Sc2Y2GaN5 [R-3m]
functional: hybrid DFT (HSE06)
unit cell volume (hexagonal axes, Z = 3): 364.8 Å³